Simulation summary

Li$_{3}$Ir$_{2}$Pd (P$\bar{6}$m2); phonons alone in PBEsol, at 300 K, with spin-orbit coupling; intrinsic (phonon-limited) resistivity ρ$_{e}$-ph at T = 300 K with spin-orbit coupling (SOC) 9.68 μΩ-cm; electron mean free path at 300 K including spin-orbit coupling 14.1 nm